First-principles data

Calculations on Li₂NpPuS₄ (space group P2/m) with r²SCAN yield a m_e*[010] of 4.0 m0 and an electron mass 12° off the c-axis of 14 m0.
With r²SCAN, we obtain for La₂Rh₂Al (space group C2/c) an unscreened plasma frequency of 2.24 eV, a root mean square (RMS) electron velocity on the Fermi surface of 3.36 ×10⁵ m/s, a product of electrical resistivity ρ and carrier mean free path λ of 35.9 ×10⁻¹⁶ Ω m², a min. plasma freq. of 1.96 eV, an ω_p,max of 2.50 eV and a resistivity–mean free path product along the best axis of 28.9 ×10⁻¹⁶ Ω m².
Calculations on MgRh₄Ge₆ (space group I-42m) with r²SCAN yield an interband contribution to ε_2 at 3 eV of 16 and an interband contribution to ε_2 at 5 eV of 11.
Calculations on Sr8RuPt3 (space group Pm-3m) with HSE yield a K_0 of 33 GPa.